Simulation summary

formula & symmetry & system & functional & remark & result \\
\hline
ZrCuSiAs-type LaZnAsO & P4/nmm & Li on Zn's site & DFT-HSE06 & - & (-1/0) level relative to the valence band maximum 0.01 eV; (-1/0) level's depth below the conduction band minimum 1.29 eV \\
hexagonal Tb3CuSiSe7 & P63, hexagonal & Zr at the Tb position (ZrTb) & DFT-HSE06 & 4f levels left out & (0/+1) level relative to the valence band maximum 1.56 eV; (0/+1) level's depth below the conduction band minimum 0.79 eV \\